Simulation summary

Q: What does r2SCAN+rVV10 give for rock-salt cesium hydride (space group Fm-3m)?
A: The max. phonon frequency is 727 cm^-1, the highest zone-center longitudinal optical phonon frequency is 726 cm^-1, the mean vibrational frequency is 295 cm^-1, the T_D derived from the average phonon frequency is 567 K, the widest phononic band gap is 374 cm^-1 and the zero-point energy is 54.9 meV/atom.

Q: What does r2SCAN give for Bi3Al5S12 (space group Ia-3d)?
A: The max. phonon frequency is 504 cm^-1, the mean vibrational frequency is 229 cm^-1, the T_D derived from the average phonon frequency is 439 K, the widest phononic band gap is 0 cm^-1, the zero-point energy is 42.6 meV/atom and the specific heat c_v at 298 K is 0.385 J/(g K).

Q: What does r2SCAN give for gadolinium pyrosilicate (space group P2_1/c)?
A: The max. phonon frequency is 1050 cm^-1, the highest zone-center longitudinal optical phonon frequency is 1050 cm^-1, the mean vibrational frequency is 444 cm^-1, the T_D derived from the average phonon frequency is 852 K, the widest phononic band gap is 143 cm^-1 and the zero-point energy is 82.6 meV/atom.

Task: estimate the r2SCAN+U result for TmFeO3 (space group Pnma).
Answer: max. phonon frequency 657 cm^-1, mean vibrational frequency 334 cm^-1, T_D derived from the average phonon frequency 642 K, widest phononic band gap 15 cm^-1, zero-point energy 62.2 meV/atom and specific heat c_v at 298 K 0.360 J/(g K)

Task: estimate the r2SCAN result for Sc4S3 (space group Cmmm).
Answer: max. phonon frequency 379 cm^-1, mean vibrational frequency 235 cm^-1, T_D derived from the average phonon frequency 451 K, widest phononic band gap 37 cm^-1, zero-point energy 43.8 meV/atom and specific heat c_v at 298 K 0.562 J/(g K)

Q: What does r2SCAN give for Mg2GaVO6 (space group R3)?
A: The max. phonon frequency is 825 cm^-1, the highest zone-center longitudinal optical phonon frequency is 825 cm^-1, the mean vibrational frequency is 400 cm^-1, the T_D derived from the average phonon frequency is 767 K, the widest phononic band gap is 26 cm^-1 and the zero-point energy is 74.4 meV/atom.

Q: What does r2SCAN give for Zr4N3 (space group C2/m)?
A: The max. phonon frequency is 565 cm^-1, the mean vibrational frequency is 316 cm^-1, the T_D derived from the average phonon frequency is 607 K, the widest phononic band gap is 153 cm^-1, the zero-point energy is 58.8 meV/atom and the specific heat c_v at 298 K is 0.346 J/(g K).

Task: estimate the r2SCAN+U result for Co5SbO8 (space group C2/c) (remark: may be too low, without LO-TO splitting).
Answer: max. phonon frequency 676 cm^-1

Q: What does r2SCAN+U give for CaNiF6 (space group R-3)?
A: The max. phonon frequency is 707 cm^-1, the highest zone-center longitudinal optical phonon frequency is 707 cm^-1, the mean vibrational frequency is 320 cm^-1, the T_D derived from the average phonon frequency is 614 K, the widest phononic band gap is 158 cm^-1 and the zero-point energy is 59.5 meV/atom.

Q: What does r2SCAN give for TiW3 (space group Immm)?
A: The max. phonon frequency is 303 cm^-1, the mean vibrational frequency is 181 cm^-1, the T_D derived from the average phonon frequency is 346 K, the widest phononic band gap is 11 cm^-1, the zero-point energy is 33.6 meV/atom and the specific heat c_v at 298 K is 0.155 J/(g K).

Q: What does r2SCAN+rVV10 give for Ba2Sr2Bi2O (space group I4/mmm)?
A: The max. phonon frequency is 346 cm^-1, the highest zone-center longitudinal optical phonon frequency is 284 cm^-1, the mean vibrational frequency is 110 cm^-1, the T_D derived from the average phonon frequency is 212 K, the widest phononic band gap is 0 cm^-1 and the zero-point energy is 20.5 meV/atom.

Q: What does r2SCAN+rVV10 give for Bi4SnS7 (space group P-3m1)?
A: The max. phonon frequency is 266 cm^-1, the mean vibrational frequency is 143 cm^-1, the T_D derived from the average phonon frequency is 274 K, the widest phononic band gap is 0 cm^-1, the zero-point energy is 26.6 meV/atom and the specific heat c_v at 298 K is 0.242 J/(g K).

Task: estimate the r2SCAN result for ScRhSi2 (space group Pnma).
Answer: max. phonon frequency 433 cm^-1, mean vibrational frequency 250 cm^-1, T_D derived from the average phonon frequency 480 K, widest phononic band gap 0 cm^-1, zero-point energy 46.6 meV/atom and specific heat c_v at 298 K 0.429 J/(g K)

Task: estimate the r2SCAN result for GaAl3O6 (space group R-3).
Answer: max. phonon frequency 857 cm^-1, highest zone-center longitudinal optical phonon frequency 857 cm^-1, mean vibrational frequency 471 cm^-1, T_D derived from the average phonon frequency 903 K, widest phononic band gap 0 cm^-1 and zero-point energy 87.6 meV/atom

Q: What does r2SCAN+rVV10 give for AgHg2AlSe4 (space group I-42m)?
A: The max. phonon frequency is 364 cm^-1 and the highest zone-center longitudinal optical phonon frequency is 361 cm^-1.

Q: What does r2SCAN give for dysprosium oxyfluoride (space group R-3m)?
A: The max. phonon frequency is 584 cm^-1, the highest zone-center longitudinal optical phonon frequency is 584 cm^-1, the mean vibrational frequency is 292 cm^-1, the T_D derived from the average phonon frequency is 561 K, the widest phononic band gap is 0 cm^-1 and the zero-point energy is 54.3 meV/atom.

Task: estimate the r2SCAN result for BaB2Se6 (space group Cmce).
Answer: max. phonon frequency 662 cm^-1, highest zone-center longitudinal optical phonon frequency 648 cm^-1, mean vibrational frequency 232 cm^-1, T_D derived from the average phonon frequency 446 K, widest phononic band gap 247 cm^-1 and zero-point energy 43.2 meV/atom

Task: estimate the r2SCAN result for Ca2V2O7(O2) (space group C2/c).
Answer: max. phonon frequency 1603 cm^-1, mean vibrational frequency 378 cm^-1, T_D derived from the average phonon frequency 726 K, widest phononic band gap 626 cm^-1, zero-point energy 70.4 meV/atom and specific heat c_v at 298 K 0.749 J/(g K)

Task: estimate the r2SCAN+rVV10 result for NaBaP (space group P-62m).
Answer: max. phonon frequency 262 cm^-1, highest zone-center longitudinal optical phonon frequency 262 cm^-1, mean vibrational frequency 141 cm^-1, T_D derived from the average phonon frequency 271 K, widest phononic band gap 14 cm^-1 and zero-point energy 26.2 meV/atom

Task: estimate the r2SCAN result for potassium hexafluorophosphate (space group R-3).
Answer: max. phonon frequency 910 cm^-1, highest zone-center longitudinal optical phonon frequency 910 cm^-1, mean vibrational frequency 380 cm^-1, T_D derived from the average phonon frequency 729 K, widest phononic band gap 151 cm^-1 and zero-point energy 70.7 meV/atom

Task: estimate the r2SCAN result for Hf4C3 (space group R-3m).
Answer: max. phonon frequency 678 cm^-1, mean vibrational frequency 328 cm^-1, T_D derived from the average phonon frequency 628 K, widest phononic band gap 201 cm^-1, zero-point energy 60.9 meV/atom and specific heat c_v at 298 K 0.183 J/(g K)

Q: What does r2SCAN give for PrCuAl3 (space group I4mm)?
A: The max. phonon frequency is 348 cm^-1, the mean vibrational frequency is 207 cm^-1, the T_D derived from the average phonon frequency is 398 K, the widest phononic band gap is 22 cm^-1, the zero-point energy is 38.5 meV/atom and the specific heat c_v at 298 K is 0.398 J/(g K).

Task: estimate the r2SCAN result for Y5Si3 (space group P6_3/mcm).
Answer: max. phonon frequency 289 cm^-1, mean vibrational frequency 169 cm^-1, T_D derived from the average phonon frequency 324 K, widest phononic band gap 50 cm^-1, zero-point energy 31.4 meV/atom and specific heat c_v at 298 K 0.354 J/(g K)
As measured, it has a Debye temperature of 348 K (calorimetric, low-temperature specific heat).

Q: What does r2SCAN give for beta-calcium tetraborate?
A: The max. phonon frequency is 1345 cm^-1, the highest zone-center longitudinal optical phonon frequency is 1345 cm^-1, the mean vibrational frequency is 655 cm^-1, the T_D derived from the average phonon frequency is 1257 K, the widest phononic band gap is 0 cm^-1 and the zero-point energy is 121.9 meV/atom.

Task: estimate the r2SCAN+rVV10 result for C10H14 (space group P2_1/c) (remark: has imaginary modes).
Answer: max. phonon frequency 3167 cm^-1

Task: estimate the r2SCAN result for Ca2YNbO6 (space group P2_1/c).
Answer: max. phonon frequency 768 cm^-1, mean vibrational frequency 322 cm^-1, T_D derived from the average phonon frequency 618 K, widest phononic band gap 122 cm^-1, zero-point energy 59.9 meV/atom and specific heat c_v at 298 K 0.558 J/(g K)

Q: What does r2SCAN give for Cu3TaTeS3 (space group R3m)?
A: The max. phonon frequency is 420 cm^-1, the highest zone-center longitudinal optical phonon frequency is 420 cm^-1, the mean vibrational frequency is 186 cm^-1, the T_D derived from the average phonon frequency is 356 K, the widest phononic band gap is 135 cm^-1 and the zero-point energy is 34.6 meV/atom.

Q: What does r2SCAN give for B19 TiPd (space group Pmma)?
A: The max. phonon frequency is 238 cm^-1.

Task: estimate the r2SCAN result for HgP2 (space group Pna2_1).
Answer: max. phonon frequency 464 cm^-1, highest zone-center longitudinal optical phonon frequency 464 cm^-1, mean vibrational frequency 222 cm^-1, T_D derived from the average phonon frequency 425 K, widest phononic band gap 70 cm^-1 and zero-point energy 41.2 meV/atom

Q: What does r2SCAN give for Ba4PtO6 (space group R-3c)?
A: The max. phonon frequency is 522 cm^-1, the highest zone-center longitudinal optical phonon frequency is 522 cm^-1, the mean vibrational frequency is 246 cm^-1, the T_D derived from the average phonon frequency is 471 K, the widest phononic band gap is 17 cm^-1 and the zero-point energy is 45.7 meV/atom.

Q: What does r2SCAN+U give for CaZnFe(AsO4)2(O2) (space group P-1)?
A: The max. phonon frequency is 1190 cm^-1, the mean vibrational frequency is 385 cm^-1, the T_D derived from the average phonon frequency is 738 K, the widest phononic band gap is 231 cm^-1, the zero-point energy is 71.5 meV/atom and the specific heat c_v at 298 K is 0.590 J/(g K).

Q: What does r2SCAN give for BaMg3TiN4 (space group Cm)?
A: The max. phonon frequency is 783 cm^-1, the highest zone-center longitudinal optical phonon frequency is 783 cm^-1, the mean vibrational frequency is 365 cm^-1, the T_D derived from the average phonon frequency is 700 K, the widest phononic band gap is 6 cm^-1 and the zero-point energy is 67.9 meV/atom.